First-principles data

crystal  space group  method  volume [Å³ per atom]
Ag2Cs2Cl  P4/mmm  vdW-DF3-opt2  32